DFT results

KLi2As [Pmmn] by r2SCAN meta-GGA → vibrational free energy (50 K) 40 meV/atom, vibrational free energy (100 K) 36 meV/atom, vibrational free energy (200 K) 19 meV/atom, vibrational free energy (298 K) -8 meV/atom, vibrational free energy (600 K) -132 meV/atom, vibrational free energy (1000 K) -354 meV/atom
NiAs-type ScTe [P63/mmc], +2% biaxial strain in the (11-20) plane by DFT (PBEsol) (remark: without LO-TO splitting) → top optical phonon 221 cm-1